First-principles data

According to PBE, tetragonal potassium hexachlorostannate [P4/mnc] has a total spin moment per formula unit of 0.00 μB.
At the r²SCAN level, GeSiH2 [P213] shows a magnetic moment of 0.00 μB/formula unit.
According to r2SCAN+rVV10, HgBa3Te2Se2 [C2/m] has a total magnetization of 0.00 μB per formula unit.
At the r²SCAN level, Ti2B [Fm-3m] (remark: the magnetic order is undecided) shows a total magnetic moment per formula unit of 0.00 μB.
At the HSE12s level, iron thiogallate [P-42m] (remark: not the ground state) shows a total magnetic moment of 4.00 μB/formula unit.
At the r2SCAN+rVV10 level, C10H10Cu3N4O12 [P21/c] shows a net moment of 1.00 μB/formula unit.
At the PBEsol level, FeZr3 [P4/mmm] shows a net moment of 0.50 μB/formula unit.
According to r²SCAN, Cd3Ti2 [Fdd2] (remark: another spin order may be lower) has a total magnetic moment of 2.92 μB per formula unit.
At the LDA level, V3Se2Te4 [P3m1] (remark: doubtful: the smearing may have much effect on the result; other calculations of this phase find no net moment) shows a magnetic moment of 1.47 μB per formula unit.
According to r²SCAN, Cu8Sn3VSe4S8 [Cm] (remark: the magnetic order is undecided) has a magnetic moment per formula unit of 1.05 μB.
At the PW91 level, NiRuCo2 [Cmmm] (remark: another spin order may be lower) shows a total magnetic moment of 3.31 μB per formula unit.
At the r²SCAN level, Sm2RuIr3 [P63/mmc] (remark: 4f moments left out) shows a magnetic moment of 0.00 μB per formula unit.
At the r²SCAN level, RuTaK2O6 [Fm-3m] (remark: other calculations of this phase find no net moment) shows a magnetic moment of 2.88 μB per formula unit.
According to rev-vdW-DF2, SnReS2Te2 [P-6m2] has a magnetic moment of 0.17 μB per formula unit.
At the r²SCAN level, Cu2O [Pn-3m] shows a magnetic moment of 0.00 μB per formula unit.
According to PBE, ScCuSn [R3m] has a net moment per formula unit of 0.00 μB.